Simulation summary

compound  symmetry  method  result
alpha-quartz GeO2  P3221  PBE  cell volume 129.3 Å³; number of formula units Z 3
In4Al5Ga3P6As6  P1  r2SCAN  volume of the conventional unit cell (Z = 1) 558.7 Å³
Cd4Hg2Se4TeS  Cm  PET-OMAD-S (machine-learned potential)  cell volume V (24 atoms) 688.4 Å³; volume per atom 28.68 Å³
BaAuZn2Ga  Fmm2  r2SCAN  cell volume V 444.4 Å³; number of atoms in the cell 20; volume per atom 22.22 Å³
KHg2AlTe4  I-42d  PBE  unit cell volume 1312 Å³; number of atoms in the cell 32; volume per atom 41.01 Å³
Co4Pt5Cu  Cm  PET-OMat-S (machine-learned potential)  unit-cell volume (20 atoms) 272.5 Å³
InAlPAs  Pmm2  PET-OMat-S+D3(BJ) (machine-learned potential)  cell volume V 96.01 Å³; number of atoms in the cell 4; volume per atom 24.00 Å³
HfNb2CN2  P3m1  r2SCAN  unit cell volume (6 atoms) 67.27 Å³; volume per atom 11.21 Å³
Ce2Ni5Zn2  R-3m  PBE  cell volume (hexagonal axes, Z = 6) 824.0 Å³
PbBe2P2  P-3m1  PBEsol  volume of the unit cell (5 atoms) 83.40 Å³
Ba4Tl3InBi3As  Cm  r2SCAN  cell volume V (24 atoms) 931.5 Å³
SrPtSi  P-6m2  r2SCAN  unit-cell volume 69.99 Å³; number of formula units Z 1
HfZrTi2S8  C2/m  MACE-MPA-0+D3(BJ) (machine-learned potential)  unit cell volume 492.5 Å³; number of formula units Z 2; volume per atom 20.52 Å³
SrFBr  P63/mmc  PBEsol  volume of the conventional unit cell (Z = 2) 133.3 Å³
ScSb3SeTe5  Pm  r2SCAN+D3(BJ)  unit cell volume 314.4 Å³; number of atoms in the cell 10
Rb2LiCuH4  Fddd  r2SCAN  conventional cell volume 1128 Å³; number of atoms in the cell 64